VCa₃N₃ [Cmcm, No. 63], interstitial H atom (Hᵢ), in the growth that favours it most by r2SCAN with HSE06 band edges -> formation energy for EF in the middle of the band gap 0.79 eV
AgCd2GaS4 [I-42m], Cd on Ga's site, in the growth that favours it most by r2SCAN with HSE06 band edges -> formation energy for EF in the middle of the band gap 0.69 eV
Hf₃Sr₂O₈ [C2/m, No. 12], Hf vacancy (V_Hf), site 4h at 0 0.26 0.5, in the growth that favours it most by r2SCAN with HSE06 band edges -> formation energy for EF in the middle of the band gap 2.79 eV
BeCu₂SiSe₄ [I4̄2m, No. 121], N substituting for Se (N_Se), in the growth that favours it most by r2SCAN with HSE06 band edges -> formation energy for EF in the middle of the band gap 1.80 eV
sulvanite-type copper vanadium selenide, As substituting for Se (As_Se), in the growth that favours it most by r2SCAN with HSE06 band edges (remark: further charges may be stable) -> formation energy for EF in the middle of the band gap 0.62 eV
Cd₂TeSe [I4̄2d, No. 122], Te-on-Se antisite (Te_Se), in the growth that favours it most by r2SCAN+rVV10 with HSE06 band edges -> formation energy for EF in the middle of the band gap 0.06 eV
2H-copper scandium oxide [P6₃/mmc, No. 194], F substituting for O (F_O), in the growth that favours it most by r2SCAN with HSE06 band edges (remark: further charges may be stable) -> formation energy for EF in the middle of the band gap 2.13 eV
In₃Ru [P4₂/mnm, No. 136], interstitial H atom (Hᵢ), in the growth that favours it most by r2SCAN with HSE06 band edges -> formation energy for EF in the middle of the band gap 0.86 eV
ScEr₃K₄O₈ [R3̄m, No. 166], K vacancy (V_K), site 3a at 0 0 0, in the growth that favours it most by r2SCAN with HSE06 band edges (remark: further charges may be stable) -> formation energy for EF in the middle of the band gap -0.56 eV
TaSmNaKO₅ [P4/nmm, No. 129], N substituting for O (N_O), site 2c at 0.25 0.25 0.96, in the growth that favours it most by r2SCAN with HSE06 band edges -> formation energy for EF in the middle of the band gap 1.56 eV